Q: What does r2SCAN meta-GGA give for trigonal BaPdTeO6 (space group P312) (remark: signs depend on the cell's orientation)?
A: The EO coefficient r22 is -1.10 pm/V and the EO coefficient r41 is -0.41 pm/V.

Task: estimate the r2SCAN meta-GGA result for triclinic BaCa3Si10O6N12 (space group P1) (remark: signs depend on the cell's orientation).
Answer: EO coefficient r61 -0.35 pm/V, EO coefficient r11 0.34 pm/V, EO coefficient r42 0.33 pm/V, EO coefficient r13 -0.22 pm/V, EO coefficient r23 -0.20 pm/V and EO coefficient r41 -0.19 pm/V

Task: estimate the r2SCAN and r2SCAN+rVV10 result for tetragonal Al2GeTe4 (space group I-4) (remark: signs depend on the cell's orientation).
Answer: EO coefficient r51 -1.67 pm/V, EO coefficient r41 -1.35 pm/V, EO coefficient r13 -1.03 pm/V and EO coefficient r63 0.62 pm/V

Q: What does r2SCAN meta-GGA give for monoclinic K3VO(CO3)(O2)2 (space group Cm) (remark: signs depend on the cell's orientation)?
A: The EO coefficient r51 is -2.67 pm/V, the EO coefficient r11 is -2.50 pm/V, the EO coefficient r31 is -2.17 pm/V, the EO coefficient r13 is -1.67 pm/V, the EO coefficient r42 is -1.63 pm/V and the EO coefficient r23 is -1.57 pm/V.

Task: estimate the r2SCAN meta-GGA result for BaAlSi5O2N7 (space group P1) (remark: signs depend on the cell's orientation).
Answer: EO coefficient r22 3.40 pm/V, EO coefficient r33 -2.33 pm/V, EO coefficient r12 -1.66 pm/V, EO coefficient r11 1.62 pm/V, EO coefficient r13 1.55 pm/V and EO coefficient r61 -1.16 pm/V

Q: What does r2SCAN and r2SCAN+rVV10 give for tetragonal Tl2HgSiSe4 (space group I-42m) (remark: signs depend on the cell's orientation)?
A: The EO coefficient r41 is -3.59 pm/V and the EO coefficient r63 is -1.62 pm/V.

Task: estimate the r2SCAN meta-GGA result for c-sodium tetraselenophosphate (remark: signs depend on the cell's orientation).
Answer: EO coefficient r41 -3.73 pm/V

Task: estimate the r2SCAN meta-GGA result for monoclinic Ba2WO3F4 (space group Cc) (remark: signs depend on the cell's orientation).
Answer: EO coefficient r51 1.13 pm/V, EO coefficient r62 -0.25 pm/V, EO coefficient r11 0.19 pm/V and EO coefficient r13 0.00 pm/V

Q: What does r2SCAN meta-GGA give for monoclinic Ag2B2Se3S (space group C2) (remark: signs depend on the cell's orientation)?
A: The EO coefficient r41 is -0.99 pm/V and the EO coefficient r22 is -0.15 pm/V.

Q: What does r2SCAN meta-GGA give for tetragonal Ba3Sn2 (space group P43212) (remark: signs depend on the cell's orientation)?
A: The EO coefficient r41 is -0.73 pm/V.

Task: estimate the r2SCAN and r2SCAN+rVV10 result for monoclinic Ga2Te2Se (space group Cc) (remark: signs depend on the cell's orientation).
Answer: EO coefficient r21 0.84 pm/V, EO coefficient r31 -0.68 pm/V, EO coefficient r53 0.61 pm/V and EO coefficient r62 0.58 pm/V

Q: What does r2SCAN and r2SCAN+rVV10 give for monoclinic MgSnAsP (space group Cc) (remark: signs depend on the cell's orientation)?
A: The EO coefficient r11 is -0.43 pm/V, the EO coefficient r31 is 0.41 pm/V, the EO coefficient r62 is 0.37 pm/V and the EO coefficient r33 is -0.09 pm/V.

Q: What does r2SCAN meta-GGA give for chalcopyrite ZnSiP2 (space group I-42d) (remark: signs depend on the cell's orientation)?
A: The EO coefficient r41 is -2.22 pm/V and the EO coefficient r63 is -2.21 pm/V.

Task: estimate the r2SCAN meta-GGA result for monoclinic Ag2Nb4O11 (space group Cc) (remark: signs depend on the cell's orientation).
Answer: EO coefficient r33 74.2 pm/V, EO coefficient r42 30.3 pm/V, EO coefficient r31 -17.0 pm/V, EO coefficient r62 8.67 pm/V, EO coefficient r11 8.03 pm/V and EO coefficient r23 5.57 pm/V

Q: What does r2SCAN meta-GGA give for hexagonal samarium orthophosphate (SmPO4) (space group P6422) (remark: signs depend on the cell's orientation)?
A: The EO coefficient r41 is -0.07 pm/V.

Task: estimate the r2SCAN meta-GGA result for tetragonal CaHfV2O8 (space group I-4m2) (remark: signs depend on the cell's orientation).
Answer: EO coefficient r13 3.98 pm/V and EO coefficient r51 2.70 pm/V